PET-OMAD-S (machine-learned potential) run on NbN [I41md] finished: conventional cell volume (Z = 4) = 85.42 Å³
GGA-PBEsol run on RbVCl3 [P6_3/mmc, No. 194] (remark: not the ground state) finished: cell volume V = 242.3 Å³, number of formula units Z = 2
SevenNet-0 (machine-learned potential) run on LaIrAl6 [P4/mmm, No. 123] finished: unit cell volume (Z = 1) = 156.7 Å³
GGA-PBE run on AuRuV2O7 [C2, No. 5] finished: conventional cell volume = 290.3 Å³, number of formula units Z = 2
MS1 run on Mg4In3Sn [P4/mmm, No. 123] finished: conventional cell volume (Z = 1) = 182.9 Å³
r²SCAN run on Li7BiO6 [R3, No. 146] finished: unit-cell volume (hexagonal axes, 42 atoms) = 410.3 Å³
WC run on PbMgSn2Se4 [Cmmm] finished: volume of the unit cell (16 atoms) = 405.8 Å³
r²SCAN run on MnCr2TiSe6 [R3, No. 146] finished: conventional cell volume (hexagonal axes) = 620.1 Å³, number of atoms in the cell = 30
r2SCAN+rVV10 run on NiAu2In [P4/mmm, No. 123] finished: volume of the conventional unit cell (Z = 1) = 65.31 Å³
r²SCAN run on Pd3Al2 [I4/mmm, No. 139] finished: cell volume V = 143.0 Å³, number of atoms in the cell = 10
BEEF-vdW run on trirutile zinc antimonate finished: unit cell volume = 214.9 Å³, number of atoms in the cell = 18
GGA-PBE run on In4PAsSb2 [P3m1] finished: conventional cell volume = 254.8 Å³, number of formula units Z = 1
r²SCAN run on K2NbHO3 [I4mm, No. 107] finished: unit cell volume (Z = 2) = 215.5 Å³
r²SCAN run on PbSn3O8 [Cmmm, No. 65] finished: volume of the conventional unit cell = 301.3 Å³, number of atoms in the cell = 24
PBE+D3(BJ) run on ordered AlP0.5As0.5 [P3m1, No. 156] finished: unit-cell volume (4 atoms) = 86.09 Å³
r²SCAN run on TiWMn2 [P4/mmm, No. 123] finished: unit cell volume (Z = 1) = 52.32 Å³